DFT results

formula & symmetry & functional & result \\
\hline
LaCuAsO & P4/nmm & r2SCAN meta-GGA & energy above hull 0.0 meV/atom; cohesive energy 5.32 eV/atom; states at Fermi level 0.38 per eV per atom; unenhanced Sommerfeld coefficient 3.56 mJ/(mol K²); density 6.77 g/cm³ \\
Mg$_3$Ag$_2$Au & #164 & r2SCAN meta-GGA & energy above hull 0.0 meV/atom; cohesive energy 2.74 eV/atom; states at Fermi level 0.26 per eV per atom; unenhanced Sommerfeld coefficient 3.66 mJ/(mol K²); density 7.56 g/cm³; formation energy with spin-orbit coupling -0.365 eV/atom \\
Mn$_4$ZnGaC$_2$ & #187 & r2SCAN meta-GGA & energy above hull 15 meV/atom; cohesive energy 4.19 eV/atom; states at Fermi level 0.28 per eV per atom; unenhanced Sommerfeld coefficient 5.20 mJ/(mol K²); density 6.89 g/cm³ \\
Ta2Te3Se & P-6m2 & r²SCAN+rVV10 & energy above hull 38 meV/atom; cohesive energy 5.00 eV/atom; states at Fermi level 0.43 per eV per atom; unenhanced Sommerfeld coefficient 6.12 mJ/(mol K²); density 8.69 g/cm³; formation energy with spin-orbit coupling -0.516 eV/atom \\
HfZrW4 & F-43m & r2SCAN meta-GGA & energy above hull 0.0 meV/atom; cohesive energy 7.47 eV/atom; states at Fermi level 0.37 per eV per atom; unenhanced Sommerfeld coefficient 5.28 mJ/(mol K²); density 15.15 g/cm³; formation energy with spin-orbit coupling -0.137 eV/atom \\
ScCo$_2$P$_2$ & #164 & r2SCAN meta-GGA & energy above hull 66 meV/atom; cohesive energy 4.98 eV/atom; states at Fermi level 0.61 per eV per atom; unenhanced Sommerfeld coefficient 7.20 mJ/(mol K²); density 5.37 g/cm³ \\
Pd4BiAs & C2/c & r2SCAN meta-GGA & energy above hull 66 meV/atom; cohesive energy 3.87 eV/atom; states at Fermi level 0.48 per eV per atom; unenhanced Sommerfeld coefficient 6.84 mJ/(mol K²); density 11.16 g/cm³; formation energy with spin-orbit coupling -0.246 eV/atom \\
Sr4LaTi5O15 & C2/m & r²SCAN+U & energy above hull 2 meV/atom; states at Fermi level 0.15 per eV per atom; unenhanced Sommerfeld coefficient 8.8 mJ/(mol K²); density 5.35 g/cm³ \\
Mg$_2$ZrZn$_4$ & #71 & r2SCAN meta-GGA & energy above hull 56 meV/atom; cohesive energy 2.34 eV/atom; states at Fermi level 0.43 per eV per atom; unenhanced Sommerfeld coefficient 7.14 mJ/(mol K²); density 5.47 g/cm³ \\
CaZrAs$_2$ & #166 & r2SCAN meta-GGA & energy above hull 0.0 meV/atom; cohesive energy 4.79 eV/atom; states at Fermi level 0.12 per eV per atom; unenhanced Sommerfeld coefficient 1.12 mJ/(mol K²); density 5.05 g/cm³ \\
Sc$_2$Ni$_5$As$_3$ & #36 & r2SCAN meta-GGA & energy above hull 79 meV/atom; cohesive energy 4.67 eV/atom; states at Fermi level 0.57 per eV per atom; unenhanced Sommerfeld coefficient 13.5 mJ/(mol K²); density 7.30 g/cm³ \\
CaNiAl & Pnma & r2SCAN meta-GGA & energy above hull 109 meV/atom; cohesive energy 3.78 eV/atom; states at Fermi level 0.50 per eV per atom; unenhanced Sommerfeld coefficient 3.51 mJ/(mol K²); density 3.75 g/cm³ \\
Ni$_4$InSe$_8$ & #216 & r2SCAN meta-GGA & energy above hull 73 meV/atom; cohesive energy 3.51 eV/atom; states at Fermi level 0.28 per eV per atom; unenhanced Sommerfeld coefficient 8.7 mJ/(mol K²); density 5.88 g/cm³ \\
Ag2Zn3 & C2/m & r2SCAN meta-GGA & energy above hull 27 meV/atom; cohesive energy 2.05 eV/atom; states at Fermi level 0.21 per eV per atom; unenhanced Sommerfeld coefficient 2.50 mJ/(mol K²); density 8.99 g/cm³ \\
Pd$_{15}$InSn$_4$ & #123 & r2SCAN meta-GGA & energy above hull 8 meV/atom; cohesive energy 4.34 eV/atom; states at Fermi level 0.46 per eV per atom; unenhanced Sommerfeld coefficient 21.8 mJ/(mol K²); density 11.33 g/cm³; formation energy with spin-orbit coupling -0.489 eV/atom \\
Ca3Cu2Ge2P4 & P-3m1 & r²SCAN+rVV10 & energy above hull 90 meV/atom; cohesive energy 4.11 eV/atom; states at Fermi level 0.09 per eV per atom; unenhanced Sommerfeld coefficient 2.2 mJ/(mol K²); density 3.84 g/cm³ \\
CaY$_2$Ga$_2$ & #127 & r2SCAN meta-GGA & energy above hull 53 meV/atom; cohesive energy 3.76 eV/atom; states at Fermi level 0.59 per eV per atom; unenhanced Sommerfeld coefficient 7.00 mJ/(mol K²); density 4.60 g/cm³ \\
TaPd$_{12}$Au$_3$ & #123 & r2SCAN meta-GGA & energy above hull 22 meV/atom; cohesive energy 4.42 eV/atom; states at Fermi level 0.77 per eV per atom; unenhanced Sommerfeld coefficient 29.0 mJ/(mol K²); density 13.74 g/cm³; formation energy with spin-orbit coupling -0.208 eV/atom \\
La2Mg2In3 & Cmcm & r2SCAN meta-GGA & energy above hull 9 meV/atom; cohesive energy 3.19 eV/atom; states at Fermi level 0.34 per eV per atom; unenhanced Sommerfeld coefficient 5.60 mJ/(mol K²); density 5.66 g/cm³ \\
AgTeSe & #160 & r²SCAN+rVV10 & energy above hull 47 meV/atom; cohesive energy 2.82 eV/atom; states at Fermi level 0.45 per eV per atom; unenhanced Sommerfeld coefficient 3.21 mJ/(mol K²); density 6.38 g/cm³; formation energy with spin-orbit coupling -0.025 eV/atom \\
V$_{12}$CoAl$_3$ & #47 & r2SCAN meta-GGA & energy above hull 79 meV/atom; cohesive energy 4.64 eV/atom; states at Fermi level 1.15 per eV per atom; unenhanced Sommerfeld coefficient 43.5 mJ/(mol K²); density 5.87 g/cm³ \\
MoMn3N & Pm-3m & r2SCAN meta-GGA & energy above hull 196 meV/atom; cohesive energy 4.13 eV/atom; states at Fermi level 0.49 per eV per atom; unenhanced Sommerfeld coefficient 5.75 mJ/(mol K²); density 7.55 g/cm³ \\
FrZnSbTe$_3$ & #63 & r²SCAN+rVV10 & energy above hull 0.0 meV/atom; states at Fermi level 0.02 per eV per atom; unenhanced Sommerfeld coefficient 0.30 mJ/(mol K²); density 6.09 g/cm³; formation energy with spin-orbit coupling -0.595 eV/atom \\
SrVP & #129 & r²SCAN+rVV10 & energy above hull 103 meV/atom; cohesive energy 4.41 eV/atom; states at Fermi level 0.20 per eV per atom; unenhanced Sommerfeld coefficient 1.41 mJ/(mol K²); density 3.95 g/cm³ \\